Computed values

SbSiTe3 [R-3]; r2SCAN+rVV10, at 300 K with vibrations; mean atomic volume at T = 300 K (r²SCAN, lattice vibrations included) 32.79 Å³ per atom
Eu2In [Pnma]; r2SCAN; 5d-projected electron count per Eu site in the occupied bands 1.4; centre of gravity of the occupied Eu 5d states with respect to the Fermi energy -1.50 eV; 4f-projected electron count per Eu site in the occupied bands 6.9; centre of gravity of the occupied Eu 4f states with respect to the Fermi energy -0.43 eV; 5s-projected electron count per In site in the occupied bands 1.1; centre of gravity of the occupied In 5s states with respect to the Fermi energy -5.19 eV